Within r²SCAN+rVV10, monoclinic CsCuUS<sub>4</sub> [P2<sub>1</sub>/m] is found to have a volume of the conventional unit cell (14 atoms) of 335.4 Å³.

Within SevenNet-0 (machine-learned potential), Ba4Au4AsPBi2 [P-6m2] is found to have a volume of the conventional unit cell (12 atoms) of 372.0 Å³.

Within DFT (r2SCAN), KZn₃F₉ [P6/mmm] is found to have a volume of the conventional unit cell of 178.5 Å³ and a number of formula units Z of 1.

Within SevenNet-l3i5 (machine-learned potential), Mg3CdZn2O6 [P3m1] is found to have a volume of the conventional unit cell of 156.6 Å³ and a number of formula units Z of 1.

cubic LiZrPtTl [F-43m] was studied in r²SCAN+rVV10, where its volume of the conventional unit cell (Z = 4) equals 278.2 Å³.

orthorhombic Al<sub>4</sub>PAs<sub>3</sub> [Amm2] was studied in DFT (PBEsol), where its volume of the conventional unit cell equals 355.5 Å³ and its number of formula units Z equals 2.

Within PET-OMAD-S (machine-learned potential), monoclinic Mg<sub>4</sub>Zn<sub>2</sub>S<sub>3</sub>Te<sub>3</sub> [Cm] is found to have a volume of the conventional unit cell of 626.9 Å³ and a number of atoms in the cell of 24.

orthorhombic VWAgPt [Pmmm] was studied in hybrid DFT (HSE06), where its volume of the conventional unit cell equals 59.91 Å³ and its number of formula units Z equals 1.

orthorhombic Nd<sub>3</sub>EuO<sub>4</sub>Cl<sub>4</sub> [Pmm2] was studied in DFT (r2SCAN), where its volume of the conventional unit cell (Z = 1) equals 220.9 Å³ and its volume per atom equals 18.41 Å³.

Cs₂LiSbCl₆ [Fm-3m] was studied in DFT (r2SCAN), where its volume of the conventional unit cell equals 1161 Å³ and its number of atoms in the cell equals 40.

cubic VMnFeMg [P-43m] was studied in r²SCAN+rVV10 (remark: doubtful), where its volume of the conventional unit cell (16 atoms) equals 236.4 Å³ and its volume per atom equals 14.78 Å³.

pyrite-type CdS<sub>2</sub> was studied in optB88-vdW, where its volume of the conventional unit cell (Z = 4) equals 262.7 Å³.

rhombohedral YScCl<sub>6</sub> [R3] was studied in PET-OMat-S+D3(BJ) (machine-learned potential), where its volume of the conventional unit cell (hexagonal axes, 24 atoms) equals 666.7 Å³.

Within hybrid DFT (HSE06), monoclinic Ta<sub>2</sub>Nb<sub>7</sub> [C2/m] is found to have a volume of the conventional unit cell of 322.3 Å³ and a number of formula units Z of 2.

Within PBE+U, tetragonal AgFe<sub>2</sub>BiO<sub>4</sub> [P4/nmm] is found to have a volume of the conventional unit cell of 261.6 Å³ and a number of formula units Z of 2.

Within DFT (r2SCAN), tetragonal TaAg [P4/nmm] is found to have a volume of the conventional unit cell of 70.88 Å³ and a number of formula units Z of 2.